crystal	space group	system	theory	remark	result
Fe2I7Rb2	Cm	-	r2SCAN+U+rVV10	-	electric field gradient Vzz at Rb 1.91 ×10²¹ V/m²; electric field gradient asymmetry η at the rubidium nucleus 0.71; magnitude of the Rb quadrupole coupling constant 6.17 MHz; Rb NQR frequency ν_NQR (highest line) 3.34 MHz
Al3Cs2F12Na	R-3m	-	DFT (r2SCAN)	-	effective mass of electrons 0.50 m_0
LiSr3Tl	Cmcm	-	DFT (r2SCAN)	-	G 13 GPa; modulus of elasticity 32 GPa
thallium metal	Fm-3m	-	DFT (r2SCAN)	-	number of 6s electrons per thallium atom in filled states 1.5; mean energy of the filled thallium 6s states measured from the Fermi level -5.64 eV; number of 6p electrons per thallium atom in filled states 1.5; mean energy of the filled thallium 6p states measured from the Fermi level -3.12 eV
MnO12TiV4	C2	-	r2SCAN+U	-	electric field gradient Vzz at Mn -3.92 ×10²¹ V/m²; electric field gradient asymmetry η at the manganese nucleus 0.73; magnitude of the Mn quadrupole coupling constant 31.2 MHz; Mn NQR frequency ν_NQR (highest line) 8.64 MHz; electric field gradient Vzz at Ti 2.28 ×10²¹ V/m²; electric field gradient asymmetry η at the titanium nucleus 0.40
C2V3	Cmcm	-	rev-vdW-DF2	doubtful: it includes the strain energy of another functional's geometry	E_f -0.6 eV atom⁻¹
CdMgTe2	Pm	at 300 K	r2SCAN+rVV10	-	cubic anharmonic force as a percentage of the harmonic force at classical thermal displacements 23; Γ_4ph as a percentage of Γ_total for heat-carrying phonons 22; percentage contribution of tunneling to thermal conductivity 2
Fe5Ti3O12	P1	-	r2SCAN+U	-	C11 309 GPa; C12 124 GPa; C13 150 GPa; C22 260 GPa; C23 147 GPa; C33 301 GPa